Computed values

Ru2NiAl2 in I4mm, [001] axis strained uniaxially by -2.4% by PBEsol+DMFT => electronic specific-heat coefficient γ 14.735 mJ/(mol K²)
Ti2VAu in P42/mmc by PBEsol+DMFT => electronic specific-heat coefficient γ 11.576 mJ/(mol K²)
PtNi7 in P-6m2, (0001) in-plane biaxial strain of +1.2% by PBEsol+DMFT => electronic specific-heat coefficient γ 151.68 mJ/(mol K²)
Ti3NbGe2C2 in P3m1 by r2SCAN meta-GGA => formation energy relative to the convex hull 19 meV atom⁻¹, atomization energy per atom 6.25 eV per atom, DOS(E_F) 0.46 per eV per atom, bare Sommerfeld coefficient 8.64 mJ/(mol K²), mass density 6.23 g/cc
Ni8Zn in I4/mmm, [110] axis strained uniaxially by +1% by PBEsol+DMFT => electronic specific-heat coefficient γ 110.79 mJ/(mol K²)
chalcopyrite MgSnAs2 by r2SCAN, harmonic => upper bound over lower bound of the lowest forbidden phonon frequency range (DFT-r2SCAN, 1 if there is none) 1.04, vibrational zero-point energy at the r²SCAN level 32.2 meV atom⁻¹, S_vib(298 K, r2SCAN) 137.6 J/(mol K)
Y6Ru2Ga in Immm by r2SCAN meta-GGA => formation energy relative to the convex hull 35 meV atom⁻¹, atomization energy per atom 4.85 eV per atom, DOS(E_F) 0.87 per eV per atom, bare Sommerfeld coefficient 18.45 mJ/(mol K²), mass density 5.86 g/cc
Mn2AuSe4 in Fd-3m by r2SCAN meta-GGA => formation energy relative to the convex hull 42 meV atom⁻¹, atomization energy per atom 3.41 eV per atom, DOS(E_F) 0.45 per eV per atom, bare Sommerfeld coefficient 7.42 mJ/(mol K²), mass density 6.71 g/cc, E_form (SOC) -0.551 eV per atom
delta′-NbN in P63/mmc, under 2.5 GPa pressure by PET-OMAD-S (machine-learned potential) => frequency of the lowest Γ-point optical mode (negative values denote imaginary frequencies) 188.7 cm⁻¹, mean coefficient of linear thermal expansion at room temperature 5.662 10⁻⁶/K, CTE perpendicular to c at room temperature 8.380 10⁻⁶/K, linear expansion coefficient α_∥c at room temperature 0.225 10⁻⁶/K, Grüneisen coefficient at a temperature of 300 K 1.744, constant-pressure heat capacity (Cp) at room temperature 37.38 J/(mol K) [observed: NbN (cubic B1, Fm-3m) at ambient pressure: linear thermal expansion coefficient = 10 10⁻⁶/K (273 to 1273 K); NbN (phase not stated) at ambient pressure: linear thermal expansion coefficient = 10.1 10⁻⁶/K (293 to 543 K), heat capacity = 38.99 J/(mol K) (298.15 K)]
Co2Ni3Cu in P-3m1 by r2SCAN meta-GGA => formation energy relative to the convex hull 70 meV atom⁻¹, atomization energy per atom 4.50 eV per atom, DOS(E_F) 0.85 per eV per atom, bare Sommerfeld coefficient 11.94 mJ/(mol K²), mass density 9.20 g/cc
Sc2VZn in P4/mmm by PBEsol+DMFT (remark: not the ground state) => electronic specific-heat coefficient γ 30.268 mJ/(mol K²)
Ag3SnSb in P21/m by r2SCAN meta-GGA => formation energy relative to the convex hull 114 meV atom⁻¹, atomization energy per atom 2.78 eV per atom, DOS(E_F) 0.36 per eV per atom, bare Sommerfeld coefficient 4.25 mJ/(mol K²), mass density 8.71 g/cc, E_form (SOC) 0.109 eV per atom
Rb4NaNi3F12 in Im-3m by r2SCAN+U => formation energy relative to the convex hull 20 meV atom⁻¹, DOS(E_F) 0.23 per eV per atom, bare Sommerfeld coefficient 11.0 mJ/(mol K²), mass density 4.58 g/cc
rock-salt NdSb by r2SCAN+rVV10 (remark: 4f levels left out) => formation energy relative to the convex hull 0.0 meV atom⁻¹, DOS(E_F) 0.11 per eV per atom, bare Sommerfeld coefficient 0.54 mJ/(mol K²), mass density 6.84 g/cc, E_form (SOC) -1.445 eV per atom [observed: formation enthalpy = -58.8 kcal/mol (NaCl type)]
WNi8 in I4/mmm by PBEsol+DMFT => electronic specific-heat coefficient γ 36.243 mJ/(mol K²)
NiPdGe in P4/nmm by r2SCAN meta-GGA => formation energy relative to the convex hull 0.0 meV atom⁻¹, atomization energy per atom 4.65 eV per atom, DOS(E_F) 0.15 per eV per atom, bare Sommerfeld coefficient 1.08 mJ/(mol K²), mass density 9.75 g/cc [observed: density = 9.74 g/cm³ (PbFCl type, X-ray density, X-ray diffraction)]
Co2TaSi2 in I4/mmm by PBEsol+DMFT (remark: doubtful: differences from other cells or methods may come from unequal k-meshes, smearings or other settings) => electronic specific-heat coefficient γ 5.970 mJ/(mol K²)
GeTe2 in P63mc by r2SCAN+D4, harmonic => upper bound over lower bound of the lowest forbidden phonon frequency range (DFT-r2SCAN, 1 if there is none) 1, vibrational zero-point energy at the r²SCAN level 17.8 meV atom⁻¹, S_vib(298 K, r2SCAN) 142.8 J/(mol K)
RhNb3S6 in P-1 by r2SCAN meta-GGA => formation energy relative to the convex hull 90 meV atom⁻¹, atomization energy per atom 5.35 eV per atom, DOS(E_F) 0.25 per eV per atom, bare Sommerfeld coefficient 5.9 mJ/(mol K²), mass density 5.33 g/cc
Mg3Cu2AgIn3 in P-62m by r2SCAN meta-GGA => formation energy relative to the convex hull 83 meV atom⁻¹, atomization energy per atom 2.61 eV per atom, DOS(E_F) 0.30 per eV per atom, bare Sommerfeld coefficient 6.48 mJ/(mol K²), mass density 6.39 g/cc
Ca3La2Ag4 in P-3m1 by r2SCAN meta-GGA => formation energy relative to the convex hull 77 meV atom⁻¹, atomization energy per atom 3.04 eV per atom, DOS(E_F) 0.73 per eV per atom, bare Sommerfeld coefficient 15.57 mJ/(mol K²), mass density 5.50 g/cc
Y4PtInGe4 in C2/m by r2SCAN meta-GGA => formation energy relative to the convex hull 0.0 meV atom⁻¹, atomization energy per atom 4.98 eV per atom, DOS(E_F) 0.39 per eV per atom, bare Sommerfeld coefficient 9.3 mJ/(mol K²), mass density 7.29 g/cc, E_form (SOC) -0.968 eV per atom
IrRh2Pt (11-20) in R-3m, d_slab = 4.1 Å by PBEsol+DMFT => electronic specific-heat coefficient γ 38.696 mJ/(mol K²)
W2MnFe3 in P63/mmc by r2SCAN meta-GGA => formation energy relative to the convex hull 137 meV atom⁻¹, atomization energy per atom 5.39 eV per atom, DOS(E_F) 0.76 per eV per atom, bare Sommerfeld coefficient 10.80 mJ/(mol K²), mass density 13.01 g/cc, E_form (SOC) 0.145 eV per atom
Sr4GeN4 in P21/c by r2SCAN meta-GGA => phonon entropy S_ph(50 K) 22.5 J/(mol K), phonon entropy S_ph(100 K) 72.9 J/(mol K), phonon entropy S_ph(200 K) 166.5 J/(mol K), phonon entropy S_ph(298 K) 237.6 J/(mol K), phonon entropy S_ph(600 K) 380.7 J/(mol K), phonon entropy S_ph(1000 K) 491.4 J/(mol K)
amorphous Ga–Si–O (33 at.% Ga, 5.8 at.% Si and 61.2 at.% O) by r2SCAN+rVV10 (remark: a learned potential made the glass) => vibrational entropy at 300 K 2.18 k_B per atom, E_ZPE 77.3 meV atom⁻¹
pyrochlore Cd2Ta2O7, element: Cd by r2SCAN, harmonic, at constant volume => harmonic heat capacity C_V at 298 K (r2SCAN) 219 J/(mol K)
Ag2Au4Ga in C2/m by r2SCAN meta-GGA => formation energy relative to the convex hull 72 meV atom⁻¹, atomization energy per atom 3.22 eV per atom, DOS(E_F) 0.27 per eV per atom, bare Sommerfeld coefficient 4.48 mJ/(mol K²), mass density 14.23 g/cc, E_form (SOC) -0.043 eV per atom
Sc5RhAl4 in P4/mmm by r2SCAN meta-GGA => formation energy relative to the convex hull 26 meV atom⁻¹, atomization energy per atom 4.59 eV per atom, DOS(E_F) 0.43 per eV per atom, bare Sommerfeld coefficient 10.1 mJ/(mol K²), mass density 3.88 g/cc
Hf8Rh3Ag in P4/mmm by r2SCAN meta-GGA => formation energy relative to the convex hull 0.0 meV atom⁻¹, atomization energy per atom 6.35 eV per atom, DOS(E_F) 0.61 per eV per atom, bare Sommerfeld coefficient 17.3 mJ/(mol K²), mass density 13.38 g/cc, E_form (SOC) -0.513 eV per atom
K2NpIr3O12 in R-3m by r2SCAN meta-GGA => formation energy relative to the convex hull 51 meV atom⁻¹, atomization energy per atom 4.92 eV per atom, DOS(E_F) 0.23 per eV per atom, bare Sommerfeld coefficient 9.7 mJ/(mol K²), mass density 6.64 g/cc
Na2MgSiO4 in Pc by r2SCAN meta-GGA => isochoric molar heat capacity at 50 K 19.2 J/(mol K), isochoric molar heat capacity at 100 K 58.4 J/(mol K), isochoric molar heat capacity at 200 K 113.6 J/(mol K), isochoric molar heat capacity at 298 K 144.0 J/(mol K), isochoric molar heat capacity at 600 K 180.0 J/(mol K), isochoric molar heat capacity at 1000 K 192.0 J/(mol K)